First-principles data

| Formula | Method | Remark | Work of separation (WoS) [J/m2] |
|---|---|---|---|
| Pm-3m Cu3Au(111) on P-3m1 La2O2Se(0001) | r2SCAN+rVV10 | this method failed a lab check: work of separation | 0.98 |
| P63/mmc PtSn(10-10) on P63mc AlN(11-20) | r2SCAN+rVV10 | this method failed a lab check: work of separation | 1.30 |